Simulation summary

According to r2SCAN with HSE06 band edges, O on F's site in Cs2LiAl3F12 in R-3m (site 18h at 0.13 0.87 0.18, in the growth that favours it most) has an E_f(q = -1, EF = E_VBM) of 5.74 eV.